DFT results

At the r2SCAN+U level, tetragonal LiBiNi<sub>30</sub>O<sub>32</sub> (P4/mmm) shows a bulk modulus of 201 GPa.
According to r2SCAN+U, monoclinic Ca<sub>2</sub>VWO<sub>6</sub> (C2/m) has a formation energy of -2.83 eV/atom.